YAgS2 (yttrium silver sulfide) [P-42_1m] / PBEsol / unit-cell volume (8 atoms): 167.5 Å³ / volume per atom: 20.94 Å³
ZrIr2SiGe [I4mm] / PBEsol / unit-cell volume (Z = 6): 476.1 Å³
Na3Ga3VO8 (sodium gallium vanadium oxide) [C2/m] / r2SCAN+U / unit-cell volume (Z = 2): 326.4 Å³ / volume per atom: 10.88 Å³
VOF [P2_1/c] / r2SCAN+U / unit-cell volume: 121.8 Å³ / number of formula units Z: 4
LaYO3 (lanthanum yttrium oxide) [P-3m1] / PET-MAD-S 1.6 (machine-learned potential) / unit-cell volume: 149.4 Å³ / number of atoms in the cell: 10
Sc-Pb compound Sc2Pb [P6_3/mmc] / r2SCAN-L / unit-cell volume: 140.2 Å³ / number of formula units Z: 2
BaIr2Ge5 (barium iridium germanide) [P4mm] / r2SCAN / unit-cell volume (Z = 1): 155.8 Å³
Rb2WO3(TeO3) [R3m] / r2SCAN / unit-cell volume (hexagonal axes): 483.0 Å³ / number of formula units Z: 3 / volume per atom: 16.10 Å³
NbGeSb [P4/nmm] / r2SCAN / unit-cell volume: 114.9 Å³ / number of atoms in the cell: 6 / volume per atom: 19.15 Å³
WGaCl6 [F-43m] / r2SCAN+SOC / unit-cell volume: 904.2 Å³ / number of formula units Z: 4 / volume per atom: 28.26 Å³
Ti5Sn2S12 (titanium tin sulfide) [C2/m] / r2SCAN+rVV10 / unit-cell volume (Z = 2): 824.2 Å³
InAl3N2As2 [P3m1] / PBEsol / unit-cell volume: 139.6 Å³ / number of formula units Z: 1
Ta5Pd2 [I4/mmm] / SevenNet-0 (machine-learned potential) / unit-cell volume: 243.9 Å³ / number of formula units Z: 2
RhSbAs [P2_1/c] / r2SCAN / unit-cell volume: 236.8 Å³ / number of atoms in the cell: 12
BaCaZr2O6 (barium calcium zirconium oxide) [I-42m] / r2SCAN / unit-cell volume: 279.7 Å³ / number of atoms in the cell: 20
InAlSnO4 (indium aluminum tin oxide) [C2/m] / r2SCAN / unit-cell volume (28 atoms): 393.4 Å³